Calculated properties

formula	space group	case	experiment	method	result
I3Li	P-62m	NM calculation	-	r²SCAN+D4	formation energy per atom -0.57 eV per atom
AlGaIn2N4	P3m1	P = 6 GPa	-	GW (G₀W₀@PBE)	calculated E_g 1.30 eV
CaFe3O12Ti4	Im-3	-	-	GGA-PBE	calculated E_g 0.28 eV
3C-gallium phosphide	-	biaxially strained by -2.25% in the (001) plane	unstrained GaP (F-43m): hole mass 0.67 m_e (300 K)	PBE+D3(BJ)	reciprocal of the direction-averaged inverse hole effective mass 0.220 m₀